Calculated properties

With r2SCAN, we obtain for Be2PN3 (space group Cc) a unit cell volume (24 atoms) of 186.7 Å³ and a volume per atom of 7.780 Å³.
Calculations on NiVO3 (space group Cmcm) with r2SCAN yield a unit cell volume of 271.9 Å³ and a number of atoms in the cell of 20.
With PBE0, we obtain for UAs2 (space group P4/nmm) a unit cell volume (6 atoms) of 132.2 Å³.
Calculations on SiGeO4 (space group Pnc2) with r2SCAN yield a conventional cell volume of 100.5 Å³, a number of formula units Z of 2 and a volume per atom of 8.377 Å³.